Cs1 H5 K2 Na2 [C2/m, No. 12]
functional: r2SCAN+D3(BJ)
remark: doubtful: it includes the strain energy of another functional's geometry
mixing enthalpy with respect to C2/m CsK4H5 and C2/m CsNa4H5: 26.79 meV per atom